Co4 Sn4 Sr3 (I-43m, #217) by r2SCAN meta-GGA -> plasma energy 1.80 eV, square root of the mean-square Fermi velocity 2.46 ×10⁵ m/s, product of resistivity and mean free path 41.7 ×10⁻¹⁶ Ω m², transport spin polarization Pt 13 %
Al2 Nb1 Zr2 (P4/mbm, #127) by r2SCAN meta-GGA -> plasma energy 2.49 eV, square root of the mean-square Fermi velocity 2.40 ×10⁵ m/s, product of resistivity and mean free path 20.4 ×10⁻¹⁶ Ω m², minimum plasma frequency 2.37 eV, maximum plasma frequency 2.72 eV, electrical resistivity times electron mean free path (ρ·λ) for transport along the best axis 18.2 ×10⁻¹⁶ Ω m²
Sc5Mg4Ga (P4/mmm) by r2SCAN meta-GGA -> plasma energy 2.89 eV, square root of the mean-square Fermi velocity 3.01 ×10⁵ m/s, product of resistivity and mean free path 19.9 ×10⁻¹⁶ Ω m², minimum plasma frequency 2.60 eV, maximum plasma frequency 3.03 eV, electrical resistivity times electron mean free path (ρ·λ) for transport along the best axis 17.9 ×10⁻¹⁶ Ω m²
Ga4 Pd2 Sr3 (C2/m, #12) by r2SCAN meta-GGA -> plasma energy 4.02 eV, square root of the mean-square Fermi velocity 5.29 ×10⁵ m/s, product of resistivity and mean free path 17.6 ×10⁻¹⁶ Ω m², minimum plasma frequency 2.84 eV, maximum plasma frequency 4.64 eV, electrical resistivity times electron mean free path (ρ·λ) for transport along the best axis 13.8 ×10⁻¹⁶ Ω m²
Bi2 Ca3 Sb1 (P63/mcm, #193) by r2SCAN+rVV10 -> plasma energy 4.70 eV, square root of the mean-square Fermi velocity 10.4 ×10⁵ m/s, product of resistivity and mean free path 27.3 ×10⁻¹⁶ Ω m², minimum plasma frequency 1.52 eV, maximum plasma frequency 7.85 eV, electrical resistivity times electron mean free path (ρ·λ) for transport along the best axis 11.2 ×10⁻¹⁶ Ω m²
Mo3 Ti1 V1 W1 (P21/m, #11) by r2SCAN meta-GGA -> plasma energy 5.35 eV, square root of the mean-square Fermi velocity 4.96 ×10⁵ m/s, product of resistivity and mean free path 9.30 ×10⁻¹⁶ Ω m², minimum plasma frequency 4.53 eV, maximum plasma frequency 6.05 eV, electrical resistivity times electron mean free path (ρ·λ) for transport along the best axis 7.40 ×10⁻¹⁶ Ω m²
Al6 Ga2 Rh1 (P-62m, #189) by r2SCAN meta-GGA -> plasma energy 6.76 eV, square root of the mean-square Fermi velocity 11.3 ×10⁵ m/s, product of resistivity and mean free path 12.6 ×10⁻¹⁶ Ω m², minimum plasma frequency 5.07 eV, maximum plasma frequency 9.26 eV, electrical resistivity times electron mean free path (ρ·λ) for transport along the best axis 7.01 ×10⁻¹⁶ Ω m²
Ce1 Cl8 Na2 Sn1 (P2/m, #10) by r2SCAN+rVV10 -> plasma energy 0.86 eV, square root of the mean-square Fermi velocity 0.98 ×10⁵ m/s, product of resistivity and mean free path 128 ×10⁻¹⁶ Ω m², minimum plasma frequency 0.11 eV, maximum plasma frequency 1.24 eV, electrical resistivity times electron mean free path (ρ·λ) for transport along the best axis 66.1 ×10⁻¹⁶ Ω m²
Sc4Ag3Al (P4/mmm) by r2SCAN meta-GGA -> plasma energy 3.96 eV, square root of the mean-square Fermi velocity 4.29 ×10⁵ m/s, product of resistivity and mean free path 14.3 ×10⁻¹⁶ Ω m², minimum plasma frequency 2.85 eV, maximum plasma frequency 4.41 eV, electrical resistivity times electron mean free path (ρ·λ) for transport along the best axis 11.9 ×10⁻¹⁶ Ω m²
Au9 Sr2 Zn3 (C222, #21) by r2SCAN meta-GGA -> plasma energy 4.83 eV, square root of the mean-square Fermi velocity 8.45 ×10⁵ m/s, product of resistivity and mean free path 19.1 ×10⁻¹⁶ Ω m², minimum plasma frequency 4.74 eV, maximum plasma frequency 4.90 eV, electrical resistivity times electron mean free path (ρ·λ) for transport along the best axis 18.9 ×10⁻¹⁶ Ω m²
I6 In1 Ta1 (C2/m, #12) by r2SCAN+rVV10 -> plasma energy 0.50 eV, square root of the mean-square Fermi velocity 3.39 ×10⁵ m/s, product of resistivity and mean free path 782 ×10⁻¹⁶ Ω m², minimum plasma frequency 0.10 eV, maximum plasma frequency 0.82 eV, electrical resistivity times electron mean free path (ρ·λ) for transport along the best axis 298 ×10⁻¹⁶ Ω m²
Al1 Ga5 Sc1 (P4/mmm, #123) by r2SCAN meta-GGA -> plasma energy 7.02 eV, square root of the mean-square Fermi velocity 10.0 ×10⁵ m/s, product of resistivity and mean free path 10.5 ×10⁻¹⁶ Ω m², minimum plasma frequency 6.80 eV, maximum plasma frequency 7.12 eV, electrical resistivity times electron mean free path (ρ·λ) for transport along the best axis 10.2 ×10⁻¹⁶ Ω m²
BaSrPd (C2/m) by r2SCAN+rVV10 -> plasma energy 2.20 eV, square root of the mean-square Fermi velocity 4.54 ×10⁵ m/s, product of resistivity and mean free path 48.1 ×10⁻¹⁶ Ω m², minimum plasma frequency 2.08 eV, maximum plasma frequency 2.33 eV, electrical resistivity times electron mean free path (ρ·λ) for transport along the best axis 39.2 ×10⁻¹⁶ Ω m²
rock-salt EuTe (Fm-3m) by r2SCAN+rVV10 -> plasma energy 0.94 eV, square root of the mean-square Fermi velocity 2.56 ×10⁵ m/s, product of resistivity and mean free path 164 ×10⁻¹⁶ Ω m², transport spin polarization Pt 100 %
La2Ag6Al3 (P-62m) by r2SCAN meta-GGA -> plasma energy 3.42 eV, square root of the mean-square Fermi velocity 4.85 ×10⁵ m/s, product of resistivity and mean free path 21.2 ×10⁻¹⁶ Ω m², minimum plasma frequency 3.04 eV, maximum plasma frequency 4.07 eV, electrical resistivity times electron mean free path (ρ·λ) for transport along the best axis 15.2 ×10⁻¹⁶ Ω m²
BaSr2In2 (P4/mbm) by r2SCAN meta-GGA -> plasma energy 2.73 eV, square root of the mean-square Fermi velocity 3.89 ×10⁵ m/s, product of resistivity and mean free path 27.9 ×10⁻¹⁶ Ω m², minimum plasma frequency 2.16 eV, maximum plasma frequency 3.61 eV, electrical resistivity times electron mean free path (ρ·λ) for transport along the best axis 17.6 ×10⁻¹⁶ Ω m²
Ca2 Ni2 Si1 (Immm, #71) by r2SCAN meta-GGA -> plasma energy 4.68 eV, square root of the mean-square Fermi velocity 5.49 ×10⁵ m/s, product of resistivity and mean free path 13.8 ×10⁻¹⁶ Ω m², minimum plasma frequency 1.49 eV, maximum plasma frequency 7.68 eV, electrical resistivity times electron mean free path (ρ·λ) for transport along the best axis 5.45 ×10⁻¹⁶ Ω m²
Mg8 Pd1 Rh2 (C2/m, #12) by r2SCAN meta-GGA -> plasma energy 4.90 eV, square root of the mean-square Fermi velocity 7.07 ×10⁵ m/s, product of resistivity and mean free path 14.9 ×10⁻¹⁶ Ω m², minimum plasma frequency 4.62 eV, maximum plasma frequency 5.07 eV, electrical resistivity times electron mean free path (ρ·λ) for transport along the best axis 14.0 ×10⁻¹⁶ Ω m²
Ge1 Ir1 S4 (C2/m, #12) by r2SCAN+rVV10 -> plasma energy 2.62 eV, square root of the mean-square Fermi velocity 2.45 ×10⁵ m/s, product of resistivity and mean free path 18.8 ×10⁻¹⁶ Ω m², minimum plasma frequency 1.65 eV, maximum plasma frequency 3.11 eV, electrical resistivity times electron mean free path (ρ·λ) for transport along the best axis 14.0 ×10⁻¹⁶ Ω m²
SrLa2Ag2Al7 (R-3m) by r2SCAN meta-GGA -> plasma energy 3.97 eV, square root of the mean-square Fermi velocity 5.43 ×10⁵ m/s, product of resistivity and mean free path 18.0 ×10⁻¹⁶ Ω m², minimum plasma frequency 3.45 eV, maximum plasma frequency 4.20 eV, electrical resistivity times electron mean free path (ρ·λ) for transport along the best axis 15.4 ×10⁻¹⁶ Ω m²
Ga3 Sr6 Zn1 (P21/m, #11) by r2SCAN meta-GGA -> plasma energy 1.64 eV, square root of the mean-square Fermi velocity 1.93 ×10⁵ m/s, product of resistivity and mean free path 42.8 ×10⁻¹⁶ Ω m², minimum plasma frequency 0.85 eV, maximum plasma frequency 2.50 eV, electrical resistivity times electron mean free path (ρ·λ) for transport along the best axis 21.0 ×10⁻¹⁶ Ω m²
Cu2 Pa1 Sn1 (P63/mmc, #194) by r2SCAN meta-GGA -> plasma energy 1.67 eV, square root of the mean-square Fermi velocity 2.15 ×10⁵ m/s, product of resistivity and mean free path 50.0 ×10⁻¹⁶ Ω m², minimum plasma frequency 1.05 eV, maximum plasma frequency 1.90 eV, electrical resistivity times electron mean free path (ρ·λ) for transport along the best axis 40.7 ×10⁻¹⁶ Ω m²
Pd7Cu2Ag3 (Fmmm) by r2SCAN meta-GGA -> plasma energy 5.10 eV, square root of the mean-square Fermi velocity 5.61 ×10⁵ m/s, product of resistivity and mean free path 12.3 ×10⁻¹⁶ Ω m², minimum plasma frequency 4.56 eV, maximum plasma frequency 5.35 eV, electrical resistivity times electron mean free path (ρ·λ) for transport along the best axis 10.3 ×10⁻¹⁶ Ω m²
Cu1 Hf4 P1 (P4/mcc, #124) by r2SCAN meta-GGA -> plasma energy 3.11 eV, square root of the mean-square Fermi velocity 2.94 ×10⁵ m/s, product of resistivity and mean free path 16.8 ×10⁻¹⁶ Ω m², minimum plasma frequency 2.72 eV, maximum plasma frequency 3.78 eV, electrical resistivity times electron mean free path (ρ·λ) for transport along the best axis 13.2 ×10⁻¹⁶ Ω m²
3R-CaGe2 (R-3m) by r2SCAN meta-GGA -> plasma energy 1.87 eV, square root of the mean-square Fermi velocity 4.57 ×10⁵ m/s, product of resistivity and mean free path 74.3 ×10⁻¹⁶ Ω m², minimum plasma frequency 1.62 eV, maximum plasma frequency 2.30 eV, electrical resistivity times electron mean free path (ρ·λ) for transport along the best axis 58.6 ×10⁻¹⁶ Ω m²
Y3Ag2Sn4 (C2/m) by r2SCAN meta-GGA -> plasma energy 2.98 eV, square root of the mean-square Fermi velocity 5.55 ×10⁵ m/s, product of resistivity and mean free path 32.0 ×10⁻¹⁶ Ω m², minimum plasma frequency 2.44 eV, maximum plasma frequency 3.29 eV, electrical resistivity times electron mean free path (ρ·λ) for transport along the best axis 27.5 ×10⁻¹⁶ Ω m²
La5 S4 Se1 (Immm, #71) by r2SCAN+rVV10 -> plasma energy 5.28 eV, square root of the mean-square Fermi velocity 6.83 ×10⁵ m/s, product of resistivity and mean free path 12.9 ×10⁻¹⁶ Ω m², minimum plasma frequency 5.11 eV, maximum plasma frequency 5.53 eV, electrical resistivity times electron mean free path (ρ·λ) for transport along the best axis 12.0 ×10⁻¹⁶ Ω m²
Ba1 Ga1 Pd1 (P213, #198) by r2SCAN meta-GGA -> plasma energy 3.09 eV, square root of the mean-square Fermi velocity 4.01 ×10⁵ m/s, product of resistivity and mean free path 22.7 ×10⁻¹⁶ Ω m²
Bi4 Ti3 Y1 (Fmmm, #69) by r2SCAN meta-GGA -> plasma energy 2.41 eV, square root of the mean-square Fermi velocity 3.76 ×10⁵ m/s, product of resistivity and mean free path 33.5 ×10⁻¹⁶ Ω m², minimum plasma frequency 1.26 eV, maximum plasma frequency 3.10 eV, electrical resistivity times electron mean free path (ρ·λ) for transport along the best axis 20.0 ×10⁻¹⁶ Ω m²
B1 Hf3 Se3 (P21/m, #11) by r2SCAN meta-GGA -> plasma energy 2.52 eV, square root of the mean-square Fermi velocity 4.77 ×10⁵ m/s, product of resistivity and mean free path 38.9 ×10⁻¹⁶ Ω m², minimum plasma frequency 1.47 eV, maximum plasma frequency 3.84 eV, electrical resistivity times electron mean free path (ρ·λ) for transport along the best axis 17.6 ×10⁻¹⁶ Ω m²
Mg1 Ni1 Rh2 (I-4m2, #119) by r2SCAN meta-GGA -> plasma energy 3.51 eV, square root of the mean-square Fermi velocity 2.66 ×10⁵ m/s, product of resistivity and mean free path 12.2 ×10⁻¹⁶ Ω m², minimum plasma frequency 2.85 eV, maximum plasma frequency 3.80 eV, electrical resistivity times electron mean free path (ρ·λ) for transport along the best axis 10.5 ×10⁻¹⁶ Ω m²
Ag2 Au1 Y2 (I4/mmm, #139) by r2SCAN meta-GGA -> plasma energy 4.54 eV, square root of the mean-square Fermi velocity 5.65 ×10⁵ m/s, product of resistivity and mean free path 14.3 ×10⁻¹⁶ Ω m², minimum plasma frequency 4.20 eV, maximum plasma frequency 4.71 eV, electrical resistivity times electron mean free path (ρ·λ) for transport along the best axis 13.2 ×10⁻¹⁶ Ω m²